Simulation summary

junitoite (CaZn₂Si₂O₇·H₂O), at 300 K; r²SCAN; median speed (heat carriers): 3.1 km/s
La4RhTe3 (Pm-3m); r2SCAN+rVV10; density: 6.73 g/cm³; energy above competing phases: 167 meV/atom; cohesive energy: 5.19 eV/atom; states at Fermi level: 0.94 per eV per atom
LiAg₃HfS₄ (P4̄3m); r²SCAN; distance to the next valence band: 0.00 eV
PdTcBr₆ (C2/m); r2SCAN+rVV10; volume: 29.1 Å³/atom
C10H24N2O4 (C2/m); r2SCAN+rVV10; quadrupole coupling size (N): 1.20 MHz; highest NQR line (N): 0.915 MHz
LiSc(IO₃)₄ (P1̄); r2SCAN+rVV10; field gradient Vzz (Li): 0.09 ×10²¹ V/m²; field gradient's asymmetry (Li): 0.21; quadrupole coupling size (Li): 0.087 MHz; highest NQR line (Li): 0.044 MHz; field gradient Vzz (Sc): -2.01 ×10²¹ V/m²; field gradient's asymmetry (Sc): 0.98
K₅TaO₅ (C2/c); r²SCAN; electron density of states mass: 0.57 m_e; effective density of conduction states at 300 K: 1.1e+19 per cm³; distance to the next conduction band: 0.86 eV; hole mass: 21 m_e; hole density of states mass: 24 m_e; effective density of valence states at 300 K: 3e+21 per cm³
Sc₈CoAu₂ (C2/m); r²SCAN; mean spins with what they induce (Co): 0.96 μB
SO₂ (Aea2), at 0.5 GPa; GLLB-SC; mean electron effective mass: 3.04 m_e
CrNiAg₂ (Pma2); r²SCAN (remark: the magnetic order is undecided); net magnetic moment: 0.15 μB/atom
LaInWO6 (P-31c); r²SCAN; mean Bader charge (La): 2.30 e; mean Bader charge (In): 2.00 e; mean Bader charge (W): 3.16 e; mean Bader charge (O): -1.25 e
Rb₃CeAc₃O₈ (R3̄m); r²SCAN; energy above hull: 34 meV/atom; cohesive energy: 5.56 eV/atom; density: 6.07 g/cm³; formation energy with spin-orbit coupling: -2.924 eV/atom
Ag₂Ga₂Te₃S (C2); r²SCAN (remark: signs depend on the cell's orientation); second-harmonic coefficient (d14): 73.0 pm/V; second-harmonic coefficient (d16): -66.6 pm/V; second-harmonic coefficient (d23): 66.2 pm/V; second-harmonic coefficient (d22): 10.7 pm/V
CaCu₄Sb₂ (P4₂/mnm); PBEsol; volume: 17.5 Å³/atom
CsNiRhBr₆ (P312); r2SCAN+U+rVV10; energy above hull: 63 meV/atom; density: 4.32 g/cm³
Cr₅Te₆Se₂ (C2/m); MACE-MPA-0 (machine-learned potential) (remark: without LO-TO splitting); highest zone-center phonon frequency: 246 cm-1
V₃Al₂ (P4/mbm), at 10 GPa; PBEsol; reflectance at 589 nm: 54.62 %; refractive index at 589 nm: 3.835; extinction coefficient at 589 nm: 3.229; refractive index at 193 nm: 2.116; extinction coefficient at 193 nm: 1.710
Ba2Pd2Sn (Immm), no spin; r²SCAN; calculated band gap: 0.00 eV
MgYAlSn₂ (P3m1), on the lattice of MgYAlGe2; HSE06; lowest optical phonon at the zone centre (negative if imaginary): 103.9 cm⁻¹
Sc4Ru3Ir (I4/mmm); r²SCAN; states at the Fermi level per eV per atom of its element (Sc 3d): 0.42; states at the Fermi level per eV per atom of its element (Ru 4d): 0.50; states at the Fermi level per eV per atom of its element (Ir 5d): 0.21
HfZrO₄ (Pc), F dopant on an O site complexed with a vacant Hf site, an ordered alloy; HSE06 (remark: F_O–v_Hf(+1) can rearrange into a lower defect; the host may rearrange around F_O–v_Hf(+1); F_O–v_Hf can rearrange into a lower defect; another spin is within 0.1 eV); net spin moment (charge +1): 0 μB
Na₄Ag₂BiP (Amm2), neutral vacant Na site, site 4d at 0 0.17 0, Na-rich; r²SCAN; unrelaxed formation energy: 1.82 eV
Co3Pd5 (P4/nmm); r²SCAN; formation energy: -0.01 eV/atom
W₃VC₂N₂ (R3̄m); PET-OMat-S (machine-learned potential); lowest optical phonon at the zone centre (negative if imaginary): -134.3 cm⁻¹
Tb₃Tl₅(001) surface (Cmcm), top layer Tl, then 2 Tb; r²SCAN; work function: 3.68 eV
V₂O₅ (Pnma); r2SCAN+rVV10 and r2SCAN; hole Frohlich coupling: 2.32; hole polaron binding: 253 meV; hole polaron mass: 4.9 m_e; mean longitudinal polar phonon: 106 meV
Zr₄NbC₅ (R3̄m); r²SCAN; bulk modulus: 246 GPa
CaLaPt₄ (Immm); HSE06; calculated band gap: 0.00 eV
Rb₂Zn(SeO₃)₂ (R3̄m); r2SCAN with spin–orbit coupling; valence spin splitting: 0.00 meV; valence spin splitting coefficient α: 0.00 eV Å; conduction spin splitting: 0.00 meV; conduction spin splitting coefficient α: 0.00 eV Å
Mg3FeRh4 (Pmmm); r²SCAN; elastic constant (C11): 228 GPa; elastic constant (C12): 101 GPa; elastic constant (C13): 104 GPa; elastic constant (C22): 254 GPa; elastic constant (C23): 73.4 GPa; elastic constant (C33): 247 GPa
MgMn2S4 (Imma); r²SCAN; mean Bader basin volume (Mg): 5.6 Å³; mean Bader basin volume (Mn): 10.2 Å³; mean Bader basin volume (S): 26.5 Å³
I-42m Cu2CdSnTe4(001) on P42/mnm TiO2(110); r2SCAN+rVV10; work of separation: 0.432 J/m²; shortest distance across: 1.99 Å; interface dipole: -0.482 eV